Computed values

Al4Ag5 (space group I4/mmm) by PET-OMat-S (machine-learned potential) -> bulk modulus 89 GPa